Calculations on V5Mo [P-3m1, trigonal] with r2SCAN+SOC yield a unit cell volume of 81.68 Å³ and a number of formula units Z of 1.
Calculations on ZnMnS2 [P-4m2, tetragonal] with HSE06 yield a unit cell volume (4 atoms) of 84.20 Å³.
With r2SCAN+rVV10, we obtain for Tl3La2ScSe6 [C2/m, monoclinic] a unit cell volume of 711.4 Å³, a number of atoms in the cell of 24 and a volume per atom of 29.64 Å³.
Calculations on LaFe2Si2 [I4/mmm, tetragonal] with RPBE yield a cell volume of 166.5 Å³ and a number of atoms in the cell of 10.